DFT results

With GGA-PBEsol, we obtain for cubic In₃S₄ (space group Fd3̄m) an electron-phonon-coupling-weighted log-average phonon energy of 10.7 meV, a clean-limit London penetration depth of 81 nm, a coherence length ξ of the defect-free superconductor of 33 nm, a Fermi-surface variation of the superconducting energy gap Δ of 24 % and a λ⟨ω²⟩ of 356 meV².